Simulation summary

r²SCAN+U predicts that Mn3TiO8 (P63mc) has a nearest neighbours (Mn–O) of 1.88 Å and a nearest neighbours (Ti–O) of 1.90 Å.
DFT-r2SCAN gives Ba3Pd4Ga4 (I-43m) a nearest neighbours (Pd–Ga) of 2.52 Å and a nearest neighbours (Ba–Ga) of 3.30 Å.
r²SCAN+rVV10 predicts that Rb2KEuCl6 (R-3m) has a nearest neighbours (Eu–Cl) of 2.67 Å, a nearest neighbours (K–Cl) of 3.00 Å and a nearest neighbours (Rb–Cl) of 3.38 Å.
DFT-r2SCAN gives Mg4NiAg3 (P4/mmm) a nearest neighbours (Mg–Ni) of 2.67 Å and a nearest neighbours (Mg–Ag) of 2.84 Å.
DFT-r2SCAN gives HfMn10Si2 (Cmcm) a nearest neighbours (Mn–Si) of 2.41 Å, a nearest neighbours (Mn–Mn) of 2.50 Å and a nearest neighbours (Hf–Mn) of 2.95 Å.
r²SCAN+rVV10 gives Cs2Rb3CuSb2 (R-3m) a nearest neighbours (Cu–Sb) of 2.49 Å, a nearest neighbours (Rb–Sb) of 3.66 Å, a nearest neighbours (Cs–Cu) of 3.67 Å and a nearest neighbours (Rb–Rb) of 3.87 Å.
DFT-r2SCAN gives Ca5Ge2N6 (C2/c) a nearest neighbours (Ge–N) of 1.82 Å and a nearest neighbours (Ca–N) of 2.30 Å.
DFT-r2SCAN gives Sc8CoPd2 (C2/m) a nearest neighbours (Sc–Pd) of 2.62 Å and a nearest neighbours (Sc–Co) of 2.67 Å.
r²SCAN+U gives K2NiWO2(PO4)2 (P4_12_12) a nearest neighbours (P–O) of 1.51 Å, a nearest neighbours (W–O) of 1.77 Å, a nearest neighbours (Ni–O) of 2.03 Å and a nearest neighbours (K–O) of 2.64 Å.
r²SCAN+rVV10 gives C16H14ClNO4 (P-1) a nearest neighbours (C–H) of 1.08 Å, a nearest neighbours (C–O) of 1.21 Å, a nearest neighbours (C–C) of 1.35 Å, a nearest neighbours (C–N) of 1.42 Å and a nearest neighbours (C–Cl) of 1.71 Å.
DFT-r2SCAN predicts that Pd4Pt4In (I4/mmm) has a nearest neighbours (Pt–Pt) of 2.77 Å, a nearest neighbours (Pd–Pd) of 2.78 Å and a nearest neighbours (Pd–In) of 2.79 Å.
DFT-r2SCAN predicts that Cr2TiSe4 (C2/m) has a nearest neighbours (Cr–Se) of 2.50 Å and a nearest neighbours (Ti–Se) of 2.60 Å.
DFT-r2SCAN predicts that Ni6AlSn (P4/mmm) has a nearest neighbours (Ni–Al) of 2.48 Å, a nearest neighbours (Ni–Ni) of 2.48 Å and a nearest neighbours (Ni–Sn) of 2.56 Å.
DFT-r2SCAN predicts that K2Na(O2)4 (P-1) has a nearest neighbours (O–O) of 1.27 Å, a nearest neighbours (Na–O) of 2.34 Å and a nearest neighbours (K–O) of 2.78 Å.
DFT-r2SCAN gives ScAg3Zn2 (P63/mmc) a nearest neighbours (Ag–Zn) of 2.61 Å and a nearest neighbours (Sc–Ag) of 2.92 Å.
DFT-r2SCAN gives Fr2TlGaF6 (Fm-3m) a nearest neighbours (Ga–F) of 1.91 Å, a nearest neighbours (Tl–F) of 2.71 Å and a nearest neighbours (Fr–F) of 3.29 Å.
DFT-r2SCAN gives Mg2PdAg (P4/mmm) a nearest neighbours (Mg–Ag) of 2.80 Å and a nearest neighbours (Mg–Pd) of 2.80 Å.
DFT-r2SCAN predicts that SrAg3Ga2 (C2/m) has a nearest neighbours (Ga–Ga) of 2.47 Å, a nearest neighbours (Ag–Ga) of 2.61 Å and a nearest neighbours (Sr–Ga) of 3.34 Å.
DFT-r2SCAN gives MgNb2O6 (Pbcn) a nearest neighbours (Nb–O) of 1.80 Å and a nearest neighbours (Mg–O) of 2.07 Å.
DFT-r2SCAN gives Mn2Rh3Zn (Cmmm) a nearest neighbours (Rh–Zn) of 2.59 Å and a nearest neighbours (Mn–Rh) of 2.61 Å.
DFT-r2SCAN gives RbScTi2O6 (C2/c) a nearest neighbours (Ti–O) of 1.79 Å, a nearest neighbours (Sc–O) of 1.97 Å and a nearest neighbours (Rb–O) of 2.85 Å.
r²SCAN+rVV10 gives C6H8Cl2O4Pb2 (P2_1/c) a nearest neighbours (H–C) of 1.09 Å, a nearest neighbours (C–O) of 1.27 Å, a nearest neighbours (Pb–O) of 2.62 Å and a nearest neighbours (Pb–Cl) of 2.98 Å.
r²SCAN+rVV10 predicts that CuSiO3 (Pmma) has a nearest neighbours (Si–O) of 1.62 Å and a nearest neighbours (Cu–O) of 1.91 Å.
DFT-r2SCAN gives LaPd2Ga5 (Immm) a nearest neighbours (Pd–Ga) of 2.40 Å and a nearest neighbours (La–Pd) of 3.33 Å.